Calculated properties

crystal & symmetry & case & theory & remark & E_f [eV] \\
\hline
tetragonal ScZr9In2 & P4/mmm, #123 & neutral Zr-site vacancy (site 3 of 4), 24-atom cell, from the pure elements & hybrid DFT (HSE06) & doubtful: it includes the strain energy of another functional's geometry & 1.81 \\